We ran r²SCAN on HfZr2 [Cmcm] and found that its N(EF) including spin-orbit coupling is 0.75 per eV per atom and its atomisation energy per atom including spin-orbit effects is 5.72 eV per atom.

We ran r²SCAN+rVV10 on NiPo2 [P-3m1] and found that its N(EF) including spin-orbit coupling is 0.57 per eV per atom.

We ran r²SCAN on Ir3Ge7-type molybdenum antimonide and found that its N(EF) including spin-orbit coupling is 0.97 per eV per atom.

We ran r²SCAN on ScIr2Zn [P4/mmm] and found that its N(EF) including spin-orbit coupling is 0.63 per eV per atom and its atomisation energy per atom including spin-orbit effects is 5.22 eV per atom.

When Rb3Sc2PaS6 [C2/m] is calculated with r²SCAN+rVV10, the N(EF) including spin-orbit coupling is 0.46 per eV per atom.

When SrHfAs2 [R3m] is calculated with r²SCAN+rVV10, the N(EF) including spin-orbit coupling is 0.13 per eV per atom.

When Sr2Rh3PtSb4 [P-4m2] is calculated with r²SCAN, the N(EF) including spin-orbit coupling is 0.50 per eV per atom.

When Sr2RhAuIn4 [Amm2] is calculated with r²SCAN, the N(EF) including spin-orbit coupling is 0.42 per eV per atom.